Simulation summary

| crystal | space group | system | theory | remark | calculated band gap [eV] | measured |
|---|---|---|---|---|---|---|
| Be3HgTe4 | P-43m, cubic | - | SCAN0 | - | 2.4 | - |
| NdPaC2 | P2/m, monoclinic | - | HSE06 hybrid DFT | 4f levels left out | 0.0 | - |
| BiPaTe4 | P2/m, monoclinic | - | HSE06 hybrid DFT | - | 1.4 | - |
| Ba3PtBi3 | C2/m, monoclinic | - | HSE06 hybrid DFT | - | 0.0 | - |
| α-SnS | Pnma | +3% biaxial strain in the (100) plane, other dimensions held | r2SCAN meta-GGA | - | 1.6 | unstrained SnS (orthorhombic, Pnma): band gap = 1.1 eV (approximate) |
| Li4Al4AsSe6Br | F-43m, cubic | - | r2SCAN+rVV10 | - | 2.9 | - |
| Ir3Ga | P4/mmm, tetragonal | - | HSE06 hybrid DFT | - | 0.0 | - |
| KTeOF3 | P21 | - | DD-RSH-CAM with spin-orbit coupling | - | 8.9 | - |
| CsH6I3 | P-1, triclinic | - | r2SCAN+rVV10 | - | 4.7 | - |
| SrCu3O4 | P4/mmm, tetragonal | - | HSE06 hybrid DFT | - | 2.0 | - |
| HgSe4 | P3121, trigonal | - | r2SCAN+rVV10 | - | 1.3 | - |
| Cs2KYH6 | P4/mmm, tetragonal | - | HSE06 hybrid DFT | - | 1.2 | - |
| Ba3LaV3O12 | Cm, monoclinic | - | HSE06 hybrid DFT | - | 5.0 | - |
| Bi7Ta3O18 | P1, triclinic | - | HSE06 hybrid DFT | - | 3.7 | - |
| GeSiO4 | P2221, orthorhombic | - | HSE06 hybrid DFT | - | 6.6 | - |
| PdUSe6 | P-1, triclinic | - | HSE06 hybrid DFT | - | 0.0 | - |